Q: What does GGA-PBEsol give for monoclinic Cd8MgS2Se4SnTe4 (space group P2/m)?
A: The D(E) averaged from about 0.4 eV below to about 0.4 eV above EF is 0.134 states/eV per atom.

Task: estimate the r2SCAN with HSE06's opening result for amorphous SiO2/largely crystalline HfO2 with an oxide layer of 75% Ti and 25% Pm (remark: a learned potential made the glass; 4f levels left out).
Answer: computed slab band gap 4.306 eV

Q: What does r²SCAN give for rhombohedral AlPSi (space group R3m) (T = 600 K)?
A: The κ_lat (a axis) is 38 W/m·K, the lattice thermal conductivity along the b axis is 38 W/m·K and the lattice thermal conductivity along the c axis is 29 W/m·K.

Task: estimate the r²SCAN result for the (110) surface of Hf4ZrCu (space group P4/mmm) (8.8 Å film).
Answer: D(E) averaged from about 0.2 eV below to about 0.2 eV above EF 1.135 states/eV per atom